Computed values

According to r2SCAN, YSc2PdO (yttrium scandium palladium oxide) (P4/mmm, tetragonal) has a states at the Fermi level of 0.97 per eV per atom.
At the r2SCAN level, Yb5Si4 (ytterbium silicide) (Pnma, orthorhombic) shows a states at the Fermi level of 2.20 per eV per atom.
At the r²SCAN+rVV10 level, iron germanium telluride (P6_3/mmc, hexagonal) shows a states at the Fermi level of 0.38 per eV per atom.
According to r2SCAN, intermetallic PdCu5Au6 (Cmmm, orthorhombic) has a states at the Fermi level of 0.29 per eV per atom.
According to r2SCAN, intermetallic Zr2Ni3 (Fdd2, orthorhombic) has a states at the Fermi level of 0.66 per eV per atom.
According to r2SCAN, intermetallic MgZr2Zn2 (P4/mbm, tetragonal) has a states at the Fermi level of 0.56 per eV per atom.
According to r2SCAN, intermetallic Zr6NbAu5 (Cmmm, orthorhombic) has a states at the Fermi level of 0.93 per eV per atom.
At the r2SCAN level, Al2Co2IrMn2Rh (P-4m2, tetragonal) shows a states at the Fermi level of 0.46 per eV per atom.